We ran HSE06 on the (11-20) surface of Fe(IO₃)₃ (space group P6₃, #173) (half a plane of Fe termination above O, from the bulk band edges) and found that its surface ionisation energy is 8.54 eV. When Pd₃PtIn₂ (space group Cmmm, #65) is calculated with r2SCAN (remark: metallic, and in good metals electrons carry most of the heat), the bulk-to-shear modulus ratio is 3.49, the longitudinal sound velocity is 4.16 km s⁻¹, the vt is 1.89 km s⁻¹, the mean sound velocity vm is 2.13 km s⁻¹, the Debye temperature is 249 K and the minimum phonon thermal conductivity is 0.68 W/mK. We ran r²SCAN+U on AgV(SO₄)₂ (space group R-3, #148) and found that its G is 28.3 GPa, its Young's modulus is 69.9 GPa, its Poisson's ratio ν is 0.24, its density is 4.12 g/cm^3, its bulk modulus is 38.3 GPa and its A^U is 1.1. When Ir8Pd (space group I4/mmm) is calculated with r2SCAN, the unscreened Drude ħω_p is 6.84 eV, the smallest principal value of unscreened ħω_p is 6.73 eV, the localized surface plasmon resonance quality factor −ε1/ε2 at 633 nm is 0.75, the fraction of incident sunlight absorbed by an opaque specimen is 20 %, the T_lum (film thickness 10 nm) is 9 % and the hyperbolic bandwidth is 0.00 eV. When Sc₂RhGe₂ (space group C2/m, #12) is calculated with r2SCAN, the average Bader volume per Sc atom is 11.7 Å^3, the average Bader volume per Rh atom is 21.3 Å^3 and the average Bader volume per Ge atom is 22.4 Å^3. We ran PBEsol on the (11-20) surface of ordered GeS₀.₅Se₀.₂₅Te₀.₂₅ (space group R3m, #160) (t_film = 7.8 Å) and found that its surface ionisation energy is 4.87 eV. We ran r2SCAN on PdAg₂F (space group P-6m2, #187) and found that its ε2 at 0.5 eV excluding the intraband (Drude) term is 8.8, its ε2 at 0.75 eV excluding the intraband (Drude) term is 9.2, its ε2 at 1 eV excluding the intraband (Drude) term is 7.8, its ε2 at 1.25 eV excluding the intraband (Drude) term is 8.0, its ε2 at 1.5 eV excluding the intraband (Drude) term is 8.2 and its ε2 at 2 eV excluding the intraband (Drude) term is 8.4. When PtC10N2H8Cl2F2 (space group P-1) is calculated with r²SCAN+rVV10, the occupation n_2p per C atom is 2.7, the occupied C 2p band center relative to the valence band maximum is -5.70 eV, the occupation n_3p per Cl atom is 5.5, the occupied Cl 3p band center relative to the valence band maximum is -2.23 eV, the occupation n_2p per F atom is 5.3 and the occupied F 2p band center relative to the valence band maximum is -6.57 eV. We ran HSEsol on Ge substituting for As in a sheet of AsP (25% Ge) (remark: doubtful) and found that its calculated largest Eg near the Fermi energy is 0.799 eV, its net μ_spin per cell is 0.500 μB and its largest local spin magnetic moment μ_spin is 0.119 μB. We ran LDA on LiHSe (space group Ama2, #40) and found that its lowest ω_opt(Γ) (< 0 if imaginary) is 75.07 1/cm, its direction-averaged optical dielectric constant is 3.898 and its direction-averaged n(0) is 1.974. When ZnAlPS (space group R3m, #160) (+2% (10-10) biaxial strain, out-of-plane dimension fixed) is calculated with PBEsol, the calculated band gap is 1.75 eV. When MgPd₄Au₃ (space group I4/mmm, #139) is calculated with r2SCAN, the avg. Bader charge (Mg) is 1.63 e, the avg. Bader charge (Pd) is -0.21 e and the avg. Bader charge (Au) is -0.27 e. When La₂Rh₂Ag (space group P2/m, #10) (biaxial ε∥ = +2.4%, (001) plane) is calculated with vdW-DF, the density of states within about 0.2 eV of the Fermi energy is 0.623 states/eV per atom. We ran r2SCAN on Cu₃FeS₄ (space group I-42m, #121) and found that its Curie temp. is 554 K, its mean-field ordering temperature is 663 K, its Curie–Weiss θ is 663 K and its spin wave (SW) bandwidth WSW is 144 meV. When YMoO₃ (space group Pnma, #62) is calculated with HSE06, on the structure from r²SCAN+U+rVV10, of the electrons alone, at long wavelengths, the n_max − n_min is 0.126 and the refractive index is 2.306. We ran r2SCAN on TiTa2Rh9 (space group P4/mmm) and found that its bulk modulus is 274 GPa. We ran PBEsol on Mg₂RuIn (space group P6₃/mmc, #194) and found that its bulk modulus is 86 GPa. When ZrRh₃ (111) on top of Mg₂V₂O₇ (001) is calculated with r²SCAN+rVV10 with HSE06 band edges (remark: this method failed a lab check: a barrier's change between two metals on one substrate), the n-type SBH is 0.53 eV and the p-type SBH is 3.69 eV. When Hᵢ in CaMgP₂O₇ (space group P-1, #2) is calculated with HSE06, the E(-/+) - E_VBM is 4.41 eV and the E_CBM - E(-/+) is 2.80 eV. We ran r²SCAN+U and HSE06 on BaCaCrF₇ (space group P2/c, #13) and found that its highest longitudinal-optic (LO) polar mode frequency is 625 1/cm. We ran r²SCAN with HSE06 band edges on C(P) in chalcopyrite MgGeP₂ and found that its E(-/0) - E_VBM is 0.36 eV and its E_CBM - E(-/0) is 1.75 eV. When MgCd2V2O8 (space group P21/c) is calculated with r2SCAN, the calculated band gap is 3.10 eV. When alpha-Cs3Sb2Cl9 (space group P-3m1) is calculated with r²SCAN+rVV10, the rate of change of the band gap with pressure is -99.4 meV/GPa, the calculated ∂Eg/∂(ln V) is 1.55 eV, the calculated direct-gap volume deformation potential aV is 2.07 eV and the bulk modulus is 15.6 GPa. We ran PET-MAD-S 1.6 (machine-learned potential) on Tl₂H₂I₃Br (space group Fmm2, #42) (biaxial ε∥ = +1%, (001) plane) and found that its volume is 33.0 Å³/atom. When KCaBN₂ (space group I-4m2, #119) is calculated with LDA, the mh* (harmonic average over directions) is 2.917 mₑ. We ran r²SCAN with HSE06 band edges on interstitial H in Ag2BiSbSe4 (space group Imma) (in the growth that favours it most) and found that its ΔEf(q = +1) with the Fermi energy at the VBM is 1.33 eV and its ΔEf(q = -1) with the Fermi energy at the VBM is 2.41 eV. We ran HSE06 + SOC on hole carriers in Rb₂AgPS₄ (space group P-1, #2) and found that its (S²σ/τ)_max at room temperature is 11 ×10¹⁰ W/(m K² s), its (S²σ/τ)_max at T = 600 K is 15 ×10¹⁰ W/(m K² s) and its (S²σ/τ)_max at T = 900 K is 16 ×10¹⁰ W/(m K² s). We ran r2SCAN on Co13Ir2 (space group P-1) and found that its N(EF) is 0.71 per eV per atom. We ran a dielectric-dependent hybrid + SOC on the BaTiO₃/La₀.₅Y₀.₅ScO₃ heterojunction, coherently strained to (001)-oriented SrTiO₃ and found that its valence band step from La₀.₅Y₀.₅ScO₃ to BaTiO₃ is 0.094 eV, its calculated energy gap of BaTiO₃ is 3.203 eV and its calculated energy gap of La₀.₅Y₀.₅ScO₃ is 6.366 eV. When HfZr2InC (space group P4/mmm) is calculated with r2SCAN, the ρλ along the worst axis is 19.1 ×10⁻¹⁶ Ω m². We ran r²SCAN+rVV10 on Ca(ClO₂)₂ (space group Ccce, #68) and found that its ΔE_hull is 232 meV/atom, its crystal binding energy relative to isolated atoms is 3.33 eV per atom and its density is 2.96 g/cm^3. As measured, Ca(ClO2)2 (phase not stated) has a density of 2.71 g/cm³ (298 K). When Sr(Ca) in Sr₂CaWO₆ (space group P2₁/c, #14) is calculated with DD-RSH-CAM, the E(0/+) - E_VBM is 1.94 eV and the E_CBM - E(0/+) is 4.06 eV.